Calculated properties

## YScO₃ (yttrium scandium oxide) [Pnma], electron transport
HSE06 + SOC results
highest power factor over relaxation time (300 K): 27 ×10¹⁰ W/(m K² s)
highest power factor over relaxation time (600 K): 41 ×10¹⁰ W/(m K² s)
highest power factor over relaxation time (900 K): 44 ×10¹⁰ W/(m K² s)

## Ga₃ZnON₃ [P1], hole carriers
r²SCAN + SOC results
highest power factor over relaxation time (300 K): 12 ×10¹⁰ W/(m K² s)
highest power factor over relaxation time (600 K): 35 ×10¹⁰ W/(m K² s)
highest power factor over relaxation time (900 K): 55 ×10¹⁰ W/(m K² s)